Calculations on Fe4Pt (I4/m) with r2SCAN yield a unit cell volume of 126.2 Å³ and a number of formula units Z of 2.
With HSE06, we obtain for rhombohedral In₂Ga₂PSb₃ (R3̄m, No. 166) a unit cell volume (hexagonal axes) of 574.1 Å³ and a number of atoms in the cell of 24.